Calculated properties

crystal	symmetry	system	functional	remark	result
cubic Sr₂PdHfO₆	#225	-	hybrid DFT (HSE06)	-	calculated band gap 3.2 eV
orthorhombic CaSn₃S₄	#65	P replacing S (P_S) (next to 2 Ca and 4 Sn), 1/16 substitution	DFT-LDA	-	calculated gap between filled and empty levels 0.000 eV
CaOsSi	P4/nmm	-	DFT (r2SCAN)	-	mean Bader charge (Ca) 1.35 e; mean Bader charge (Os) -1.49 e; mean Bader charge (Si) 0.14 e
cubic Rh₄InBi₁₂	#204	-	r²SCAN+rVV10	-	interband ε2 (3 eV) 18; interband ε2 (5 eV) 6.3
monoclinic Cu₂CdGeTe₃S	#8	conduction electrons	HSE06 + spin-orbit coupling	-	Seebeck coefficient at 900 K (doping 1e+18 per cm³) -377 μV/K; Seebeck coefficient at 900 K (doping 1e+19 per cm³) -311 μV/K; Seebeck coefficient at 900 K (doping 1e+20 per cm³) -150 μV/K
Ca2RhCuIn	Imm2	-	DFT (r2SCAN)	-	interband ε2 (0.5 eV) 62; interband ε2 (0.75 eV) 32; interband ε2 (1 eV) 17; interband ε2 (1.25 eV) 14; interband ε2 (1.5 eV) 11; interband ε2 (2 eV) 14
trigonal KSrCrF₆	#163	-	hybrid DFT (HSE06)	-	calculated least direct gap 6.02 eV
monoclinic YMn₈Fe₄(100) surface	#8	Mn termination above Mn and 4 Fe and, on the other side, YMn₄ termination above Mn	DFT (r2SCAN)	-	mean surface energy 1.90 J/m²; mean tensile surface stress averaged over directions -0.1 N/m
YScO2Te	P21/m	-	DFT (r2SCAN)	-	elastic constant (C46) -13.0 GPa
trigonal MgZn₄S₅	#156	Al replacing Zn (Al_Zn), 1b site at fractional coordinates 1/3, 2/3, 0.7, optimal growth conditions for forming this defect	r²SCAN with HSE06 band edges	-	formation energy with Fermi level at valence band top (charge +1) -2.04 eV; formation energy with Fermi level at valence band top (charge 0) 1.36 eV; formation energy with Fermi level at valence band top (charge -1) 5.36 eV
tetragonal K₂NiO₂	#139	temperature: 300, grain: 20, mass of: O, mass: 39.0	Boltzmann equation in r²SCAN+U, with O's mass set to 39	without scattering by spins	lattice thermal conductivity along b at 300 K by the Boltzmann equation in r2SCAN+U, with one element's mass changed 2.86 W/(m K); lattice thermal conductivity along c at 300 K by the Boltzmann equation in r2SCAN+U, with one element's mass changed 3.43 W/(m K); mean lattice thermal conductivity in grains of 20 nm at 300 K by the Boltzmann equation in r2SCAN+U, with one element's mass changed 1.75 W/(m K)
interface between Ba₃Cr and a-HfO₂	-	-	DFT (r2SCAN)	a learned potential made the glass	work function of the parted electrode 2.428 eV
monoclinic CdHgTeSe	#8	-	DFT-LDA	-	volume 31 Å³/atom
a-Ti-Ca (40 at.% Ca, balance Ti)	-	-	DFT (r2SCAN)	a learned potential made the glass; the alloy has partly unmixed; this method failed its lab check	total thermal conductivity at 300 K 4.16 W/(m K); electronic thermal conductivity at 300 K 3.68 W/(m K); vibrational thermal conductivity at 300 K 0.48 W/(m K)
monoclinic ZrTeS	#6	-	r²SCAN+rVV10	-	states at Fermi level with spin-orbit coupling 0.51 per eV per atom
cubic Zr₂MoRu	#225	-	DFT (PBEsol)	-	lowest optical phonon at the zone centre (negative if imaginary) 154.2 cm⁻¹; electron-phonon coupling constant λ 0.483; electrons' mean free path at 300 K 6.281 nm
monoclinic CsSnSb(010) surface	#12	slab thickness = 8.9 Å	hybrid DFT (HSE06)	-	calculated smallest direct gap 0.855 eV
La4SbP2	Cmcm	-	r²SCAN+rVV10	-	band centre from the Fermi level (filled shells, Sb 5p) -2.38 eV; electrons per atom (filled shells, P 3p) 3.7; band centre from the Fermi level (filled shells, P 3p) -2.61 eV
cubic Na₄Ga₃Ti₃O₁₂I	#218	-	DFT (r2SCAN)	-	magnetic moment 0.0 μB/atom
orthorhombic AgCu₂PS₄	#31	-	DFT (r2SCAN)	-	vibrational free energy (50 K) 40 meV/atom; vibrational free energy (100 K) 36 meV/atom; vibrational free energy (200 K) 18 meV/atom; vibrational free energy (298 K) -10 meV/atom; vibrational free energy (600 K) -136 meV/atom; vibrational free energy (1000 K) -362 meV/atom
monoclinic La₆SiP₂Se₃(001) surface	#12	a half-occupied layer of P termination above La, Se, La and Si	r²SCAN+rVV10	-	work function 2.9 eV
monoclinic La₄Mg₇Ge₆(100) surface	#12	-	DFT (r2SCAN)	-	surface energy 0.9 J/m2
La2RuPt3As4	P-4m2	-	DFT (r2SCAN)	-	mean Bader basin volume (La) 21.0 Å³; mean Bader basin volume (Ru) 18.7 Å³; mean Bader basin volume (Pt) 21.3 Å³; mean Bader basin volume (As) 17.4 Å³
trigonal W₃S₂Se₂Te₂	#156	under 1.5 GPa pressure	r²SCAN+D3(BJ)	-	calculated band gap 0.6 eV